Calculated properties

Sn5S2Se2Te in R3m by HSE06 hybrid DFT => volume of the conventional unit cell (hexagonal axes) 826.4 Å³, number of formula units Z 3, volume per atom 27.55 Å³
CaAgZn in C2/m by r2SCAN meta-GGA => volume of the conventional unit cell (Z = 4) 262.0 Å³, volume per atom 21.83 Å³
MnFe3 in R-3m by GGA-PBEsol => volume of the conventional unit cell (hexagonal axes, 12 atoms) 128.7 Å³
Ca5GeP2 in P2_12_12_1 by r2SCAN meta-GGA => volume of the conventional unit cell 839.7 Å³, number of atoms in the cell 32
Be3N2 in R3m by r²SCAN+rVV10 => volume of the conventional unit cell (hexagonal axes) 101.2 Å³, number of formula units Z 3, volume per atom 6.750 Å³
YPuO4 in P4/mmm by r2SCAN meta-GGA => volume of the conventional unit cell 74.94 Å³, number of atoms in the cell 6, volume per atom 12.49 Å³
FeNi4AsTe2 in Pc by r2SCAN meta-GGA => volume of the conventional unit cell (Z = 2) 281.1 Å³, volume per atom 17.57 Å³
Na4CdAs2 in R-3m by PET-MAD-S 1.6 (machine-learned potential) => volume of the conventional unit cell (hexagonal axes) 589.9 Å³, number of atoms in the cell 21
HgSnSTe in R3m by r2SCAN meta-GGA => volume of the conventional unit cell (hexagonal axes) 630.8 Å³, number of formula units Z 6
Pr2Cu2O5 in Pbam by r²SCAN+U => volume of the conventional unit cell 220.5 Å³, number of atoms in the cell 18
dyscrasite (Ag3Sb) in Pmm2 by r2SCAN meta-GGA => volume of the conventional unit cell (Z = 1) 78.84 Å³, volume per atom 19.71 Å³
CuGeP2 in Ama2 by r2SCAN meta-GGA => volume of the conventional unit cell (32 atoms) 593.3 Å³
CaNiAs in I4_1md by GGA-PBE => volume of the conventional unit cell 698.4 Å³, number of formula units Z 12
Ti2AlO5 in Cmcm by GGA-PBEsol => volume of the conventional unit cell 342.9 Å³, number of formula units Z 4
Tl3AsSe3 in R3m by PET-OMAD-S (machine-learned potential) => volume of the conventional unit cell (hexagonal axes) 584.4 Å³, number of formula units Z 3, volume per atom 27.83 Å³
RhZn7 in Fm-3m by r2SCAN meta-GGA => volume of the conventional unit cell 438.4 Å³, number of formula units Z 4
Mn5O8 in C2/m by r²SCAN+rVV10 => volume of the conventional unit cell (26 atoms) 264.9 Å³
Ba4SrTe5 in I4/mmm by vdW-DF2 => volume of the conventional unit cell 911.7 Å³, number of formula units Z 2
iron(II) chromate (FeCrO4) in Cmcm by r2SCAN meta-GGA => volume of the conventional unit cell (Z = 4) 282.0 Å³, volume per atom 11.75 Å³
KBiF6 in R-3 by r2SCAN meta-GGA => volume of the conventional unit cell (hexagonal axes) 457.4 Å³, number of formula units Z 3
SrCu3AuSb2 in R3m by GGA-PBEsol => volume of the conventional unit cell (hexagonal axes) 413.3 Å³, number of formula units Z 3
rock-salt indium phosphide in Fm-3m by PET-OMat-S (machine-learned potential) => volume of the conventional unit cell 169.7 Å³, number of atoms in the cell 8
Tl2GeTeO6 in R3 by r²SCAN+rVV10 => volume of the conventional unit cell (hexagonal axes) 491.1 Å³, number of atoms in the cell 30
Hf6N in P-31c by r2SCAN meta-GGA => volume of the conventional unit cell (Z = 2) 274.1 Å³, volume per atom 19.58 Å³
VPt2Sb3 in P-6m2 by r²SCAN+rVV10 => volume of the conventional unit cell (6 atoms) 125.2 Å³
Li6Np2O7 in P-1 by r2SCAN meta-GGA => volume of the conventional unit cell 184.5 Å³, number of atoms in the cell 15
Cs3TlF4 in R3m by r2SCAN meta-GGA => volume of the conventional unit cell (hexagonal axes, 24 atoms) 632.1 Å³, volume per atom 26.34 Å³
sodium nickel oxide (NaNiO2) in P2_1/c by BEEF-vdW => volume of the conventional unit cell 82.77 Å³, number of formula units Z 2
Ra2YTaO6 in Fm-3m by r2SCAN meta-GGA => volume of the conventional unit cell (Z = 4) 622.4 Å³, volume per atom 15.56 Å³
MgNbPt2 in P4/mmm by r2SCAN meta-GGA => volume of the conventional unit cell 63.25 Å³, number of formula units Z 1
Ru9Mo in P-6m2 by SevenNet-0 (machine-learned potential) => volume of the conventional unit cell 142.0 Å³, number of formula units Z 1
In2ScAlN4 in R3m by SevenNet-0 (machine-learned potential) => volume of the conventional unit cell (hexagonal axes) 278.2 Å³, number of atoms in the cell 24